DFT results

Formula & Symmetry & Case & Theory & Remark & Result \\
\hline
triclinic Li$_2$CaNpCl$_8$ & P-1, triclinic & - & r²SCAN+rVV10 & - & effective density of states in the valence band at 300 K 6.8e+20 cm⁻³; energy separation to the next valence band of the same spin 0.04 eV; magnitude of the VBM offset between spin channels 0.70 eV \\
orthorhombic K$_3$Hg$_3$(SO$_3$)$_2$Br$_5$ & Pnma, orthorhombic & - & DFT-r2SCAN & - & energy above the convex hull 59 meV atom⁻¹; cohesive energy 3.08 eV atom⁻¹; crystal density 4.79 g/cc; ΔE$_f$ with SOC -1.313 eV atom⁻¹ \\
monoclinic InSn$_3$Bi & P2$_1$/m, monoclinic & (100) surface plane, 7.7 Å film & HSE12s+SOC & doubtful & mean density of states in a window of roughly ±0.2 eV centred on E$_F$ 0.399 states/eV per atom \\
monoclinic Cs$_2$ThCl$_4$Br$_2$ & C2/m, monoclinic & - & DFT-r2SCAN & - & calculated E$_g$ 4.84 eV \\
beta-Si$_3$N$_4$ & - & Si-site Ti paired with Si-site C (Ti$_{\mathrm{Si}}$–C$_{\mathrm{Si}}$) & DFT-r2SCAN & some electrons of C_Si–Ti_Si(-4) may be the host's own; C_Si–Ti_Si(-4) may not be converged & trap level E$_t$ − E$_v$ (3-/4-) 4.60 eV \\
TlAg2PO4 & I222 & - & DFT-r2SCAN & - & Bader partial charge averaged over Tl sites 0.78 e; Bader partial charge averaged over Ag sites 0.67 e; Bader partial charge averaged over P sites 3.83 e; Bader partial charge averaged over O sites -1.49 e \\
rhombohedral Na$_2$ScInBr$_6$ & R3, rhombohedral & - & r²SCAN+rVV10 & - & number of electrons in occupied 3d states per Sc atom 1.5; number of electrons in occupied 5s states per In atom 1.9; occupied In 5s band center relative to the valence band maximum -2.25 eV; number of electrons in occupied 5p states per In atom 0.8; number of electrons in occupied 4p states per Br atom 5.5; occupied Br 4p band center relative to the valence band maximum -2.40 eV \\
monoclinic Sn$_4$Se$_3$S & C2, monoclinic & - & DFT-r2SCAN & - & mean distance d$_{avg}$ of the 6 nearest atoms from the Sn site 3.054 Å \\
LaCu2Sb2O4S2 & I4/mmm & - & r²SCAN+rVV10 & - & E$_{form}$ -1.52 eV atom⁻¹ \\
orthorhombic PrAuAl & Pnma, orthorhombic & - & DFT-r2SCAN & - & superconducting gap Δ neglecting 4f magnetic moments 0.46 meV; relative variation of the superconducting energy gap with 4f local moments excluded 23 %; London penetration length excluding 4f moments 82 nm; SC coherence length (4f electrons treated as nonmagnetic) 89 nm; electronic specific heat coefficient γ including electron-phonon enhancement 9.4 mJ/(K² mol of formula units); electronic density of states N(E$_F$) for both spin directions 0.78 per eV per atom \\
triclinic C$_{16}$H$_{20}$NiO$_{10}$ & P-1, triclinic & - & r²SCAN+rVV10 & - & C$_{44}$ 6.9 GPa; C$_{55}$ 33.5 GPa; C$_{66}$ 8.8 GPa; C$_{14}$ -5.9 GPa; C$_{15}$ 24.9 GPa; C$_{16}$ -5.1 GPa \\
cubic Ba$_{12}$Zn$_6$In & Im-3, cubic & - & DFT-r2SCAN & - & C$_{11}$ 23.9 GPa; C$_{12}$ 9.3 GPa; C$_{44}$ 8.0 GPa \\
orthorhombic La$_6$Au$_5$Ga & Immm, orthorhombic & - & DFT-r2SCAN & - & bulk resistivity times mean free path along the axis where the product is largest 19.7 ×10⁻¹⁶ Ω m² \\
rhombohedral Rb$_2$Sn(IO$_3$)$_6$ & R-3, rhombohedral & - & DFT-r2SCAN & - & phonon cutoff frequency 834 cm^-1; highest zone-centre LO frequency 834 cm^-1; DOS-weighted average phonon frequency ω$_{av}$ 328 cm^-1; Debye characteristic temperature from the first moment of the phonon spectrum 629 K; largest phonon band gap 186 cm^-1; ZPVE 60.9 meV atom⁻¹ \\
cubic CdY$_3$N & Pm-3m, cubic & - & HSEsol & without LO-TO splitting & highest optical phonon frequency at Γ 357 cm^-1 \\
Ba6PTe2I3 & C2/m & - & r²SCAN+rVV10 & - & plasma energy 2.84 eV; v$_F$,rms 5.84 ×10⁵ m/s; interconnect figure of merit ρλ 36.6 ×10⁻¹⁶ Ω m²; plasma frequency along the direction where it is lowest 2.61 eV; maximum plasma energy ħω_p 2.95 eV; resistivity scaling figure of merit ρλ for the best axis 34.0 ×10⁻¹⁶ Ω m² \\
skippenite (Bi$_2$TeSe$_2$) & R-3m, rhombohedral & antisite Se on the Bi sublattice (Se$_{\mathrm{Bi}}$), in the growth that favours it most & r²SCAN+rVV10 with HSE06 band edges & - & defect formation energy at mid-gap 1.31 eV \\
monoclinic ScSe$_2$ & C2/m, monoclinic & (20-1) surface plane, outermost layer Se, subsurface ScSe, from the bulk band edges & DFT-r2SCAN & - & surface ionization energy 5.43 eV \\
rhombohedral Sn$_6$GeSi$_3$ & R3m, rhombohedral & - & mBEEF & doubtful & mean density of states in a window of roughly ±0.4 eV centred on E$_F$ 0.101 states/eV per atom \\
tetragonal Ra$_2$HfS$_4$ & I4/mmm, tetragonal & - & r²SCAN+rVV10 & - & number of electrons in occupied 5d states per Hf atom 2.7; number of electrons in occupied 3p states per S atom 5.1; occupied S 3p band center relative to the valence band maximum -1.67 eV \\
hexagonal CoPt$_2$ & P-62m, hexagonal & (10-10) surface plane, 18.9 Å film & DFT (LDA) & - & mean density of states in a window of roughly ±0.2 eV centred on E$_F$ 1.179 states/eV per atom; electron spin polarization in an energy window around E$_F$ -57.17 %; maximum local spin moment 1.991 μB \\
CsBi & P212121 & - & r²SCAN+rVV10 & - & crystal density 5.76 g/cc; energy relative to competing phases -41 meV atom⁻¹; cohesive energy 2.20 eV atom⁻¹ \\
orthorhombic V$_{15}$Mn & Cmmm, orthorhombic & - & DFT-r2SCAN & - & density of states at the Fermi energy 1.34 per eV per atom \\
hexagonal CaZrSe$_3$ & P6$_3$/mmc, hexagonal & - & r²SCAN+rVV10 & - & lightness in the CIE L*a*b* color space 65; redness (a*) -3; CIE b* 7; CIELAB chroma 7 \\
orthorhombic Ca$_3$Zr$_2$O$_7$ & Cmcm, orthorhombic & electrons in the conduction band & HSE06 + spin-orbit coupling & - & Seebeck coefficient α for a doping density of 1e+18/cm³ at 600 K -573 μV K⁻¹; Seebeck coefficient α for a doping density of 1e+19/cm³ at 600 K -375 μV K⁻¹; Seebeck coefficient α for a doping density of 1e+20/cm³ at 600 K -186 μV K⁻¹; Seebeck coefficient α for a doping density of 1e+21/cm³ at 600 K -58 μV K⁻¹ \\
orthorhombic Sr$_2$CaP$_2$ & Cmc2$_1$, orthorhombic & at 300 K & r²SCAN+rVV10 & - & median mean free path of heat-carrying phonons 41 nm; median v$_g$ of heat-carrying phonons 2.5 km s⁻¹; median relaxation time of heat-carrying phonons 13 ps \\
CsCl-type CoSi & Pm-3m, cubic & - & DFT-r2SCAN & - & R at λ = 450 nm 48 %; R at λ = 550 nm 46 %; R at λ = 633 nm 49 %; R at λ = 650 nm 49 % \\
triclinic K$_2$CdCr$_2$O$_8$·2H$_2$O & P-1, triclinic & electrons in the conduction band & HSE06 + spin-orbit coupling & - & maximum power factor divided by relaxation time at 300 K 8.7 ×10¹⁰ W/(m K² s); maximum power factor divided by relaxation time at 600 K 10 ×10¹⁰ W/(m K² s); maximum power factor divided by relaxation time at 900 K 9.9 ×10¹⁰ W/(m K² s) \\
tetragonal IrCu$_8$ & I4/mmm, tetragonal & -1.5% uniaxial strain along [110] & PET-MAD-S 1.6 (machine-learned potential) & - & lowest optical phonon frequency at Γ (imaginary shown as negative) 118.8 cm^-1 \\
tetragonal Cd$_2$SeS & P-4m2, tetragonal & - & harmonic phonons in HSE06 (as a correction to r²SCAN's) & - & HSE06 mean phonon frequency ⟨ω⟩ 147 cm^-1; ZPE (HSE06) 27.3 meV atom⁻¹; HSE06 frequency of the softest primitive-cell-doubling mode (negative values denote imaginary frequencies) 38.9 cm^-1; maximum phonon frequency (HSE06) 284 cm^-1 \\
trigonal ZnTiWO$_6$ & P-31c, trigonal & - & DFT-r2SCAN & - & mean atoms-in-molecules (AIM) basin volume for Zn 9.2 Å^3; mean atoms-in-molecules (AIM) basin volume for Ti 6.8 Å^3; mean atoms-in-molecules (AIM) basin volume for W 8.6 Å^3; mean atoms-in-molecules (AIM) basin volume for O 12.2 Å^3 \\
tetragonal Cs$_2$AgHgF$_6$ & I4/mmm, tetragonal & - & DFT-r2SCAN & - & mean local plus induced spin moment per Ag atom 1 μB \\